Computed values

Within WC, a neutral Cu-on-Hf antisite in Hf3RhCoCuAl3 (space group P-6) (27-atom cell, from the pure elements) (remark: doubtful: it includes the strain energy of another functional's geometry) is found to have an E_form of 2.17 eV.